TaPt (space group Pmma) was studied in r2SCAN, where its unit cell volume (Z = 2) equals 64.92 Å³.
Within r²SCAN+rVV10, monoclinic PbGe3S4 (space group Pm, #6) is found to have a conventional cell volume of 176.8 Å³, a number of formula units Z of 1 and a volume per atom of 22.10 Å³.
tetragonal CaAu2GaGe (space group I4mm, #107) was studied in LDA, where its unit cell volume (10 atoms) equals 196.3 Å³.
Within PBEsol, orthorhombic HfGa2 (space group Cmmm, #65) is found to have a volume of the conventional unit cell of 204.9 Å³, a number of atoms in the cell of 12 and a volume per atom of 17.08 Å³.